First-principles data

crystal	space group	theory	result
TlPO4	Cmcm	r²SCAN+rVV10	unit-cell volume 308.6 Å³; number of formula units Z 4
NaLu2AgO4	P-3m1	r2SCAN meta-GGA	unit-cell volume 114.3 Å³; number of formula units Z 1
SnS (tin monosulfide)	P-6m2, hexagonal	DFT (PBE)	unit-cell volume 49.84 Å³; number of atoms in the cell 2; volume per atom 24.92 Å³
RuLaBa2O6	#2	DFT (PBEsol)	unit-cell volume 154.0 Å³; number of formula units Z 1; volume per atom 15.40 Å³